Computed values

| formula | functional | remark | ρ [g/cm³] | elastic modulus (E) [GPa] | mean cation coordination number | mean bond length [Å] | formation energy [eV/atom] |
|---|---|---|---|---|---|---|---|
| a-Hf0.39Zr0.27La0.26Al0.08O0.88N0.64 | r²SCAN+rVV10 | a learned potential made the glass | 7.153 | 116.786 | 5.766 | 2.225 | -2.789 |